Simulation summary

With BEEF-vdW against the same mixture relaxed again, we obtain for CoGe7 in R-3m (compare: mixture) a ΔE vs. competing-phase mixture (BEEF-vdW) of 53 meV per atom.